DFT results

NiScGe (Pnma)
functional: DFT (PBE)
calculated Eg sampled on the k-grid (possibly larger than the full-zone gap, set to 0 when less than 0.1 eV): 0.00 eV